AsCo4S4Sb3 [P1, no. 1] by DFT-HSE06 → enthalpy of formation -0.38 eV atom⁻¹
IrRh3 [P4/mmm, no. 123], Ir-193 Moessbauer spectrometry by DFT-r2SCAN → isomer shift (IS) at the Ir site relative to Ir metal 0.55 mm/s
interface between TiSi2 and AlGaAs2 (001) by DFT-r2SCAN → interface energy per unit area 1.34 J/m²
AsBiNbTa [Pmm2, no. 25] by DFT-PBEsol → lowest optical phonon frequency at Γ (imaginary shown as negative) 44.13 cm^-1
CoNi2Sc3 [Cmmm, no. 65] by DFT-r2SCAN → intraband plasma frequency 5.22 eV, √⟨v_F²⟩ 5.78 ×10⁵ m/s, product of resistivity and mean free path 10.8 ×10⁻¹⁶ Ω m², smallest intraband plasma frequency 5.04 eV, ħω_p (max) 5.37 eV, product of bulk resistivity and mean free path (ρ_0λ) along the optimal axis 10.1 ×10⁻¹⁶ Ω m²
Bi6Cr2O15 [Ccc2], neutral Bi vacancy, site 8d at 0.18 0.43 1, Bi-rich by DFT-r2SCAN → formation energy E_f 5.77 eV
Mg4N12P6Te [I-43m, no. 217] by DFT-r2SCAN → modulus of rigidity 74.7 GPa, E 193 GPa, Poisson coefficient 0.29, density 3.23 g/cc, bulk modulus B 153 GPa, universal anisotropy 0.34
AgLaO5Sb2 [P4/mbm, no. 127] by r2SCAN+rVV10 → enthalpy of formation -1.75 eV atom⁻¹
BeCN2(010) surface [Cc, no. 9] by r2SCAN+rVV10 → surface formation energy 1.82 J/m²
Sr2MgTeO6 [C2/m], Li on Mg's site, in the growth that favours it most by r2SCAN with HSE06 band edges → energy of formation for net charge +2 with the electron chemical potential at the VBM 0.44 eV, energy of formation for net charge 0 with the electron chemical potential at the VBM 1.15 eV, energy of formation for net charge -1 with the electron chemical potential at the VBM 2.06 eV
Sn3Ti5 [P63/mcm, no. 193] by DFT-r2SCAN → per-axis rms displacement of Ti atoms from equilibrium at 298 K 0.084 Å, per-axis rms displacement of Sn atoms from equilibrium at 298 K 0.074 Å
GdMoO5 [P21/c] by DFT-HSE06 → calculated min. direct gap 3.89 eV